DFT results

According to EAM (force field), orthorhombic PtAu3 (Pmmm, #47) has a volume of the unit cell of 69.89 Å³ and a number of formula units Z of 1.